DFT results

r2SCAN with HSE06 band edges run on BaAuSF (space group Cmme), V_{S} defect finished: zero phonon line (hole capture at charge -2) = 1.67 eV, relaxation energy (hole capture at charge -2) = 0.33 eV, mean phonon energy (hole capture at charge -2) = 18 meV, lower bound on the Huang Rhys factor (hole capture at charge -2) = 18.2, classical barrier to nonradiative capture (hole capture at charge -2) = 1.38 eV, emission peak if radiative (hole capture at charge -2) = 1.34 eV
r2SCAN with HSE06 band edges run on Mg2(SeO3)F2 (space group Pnma), Sc_{Mg} defect (remark: further charges may be stable) finished: zero phonon line (hole capture at charge -1) = 4.29 eV, relaxation energy (hole capture at charge -1) = 1.32 eV, mean phonon energy (hole capture at charge -1) = 56 meV, lower bound on the Huang Rhys factor (hole capture at charge -1) = 23.3, classical barrier to nonradiative capture (hole capture at charge -1) = 1.68 eV, emission peak if radiative (hole capture at charge -1) = 2.98 eV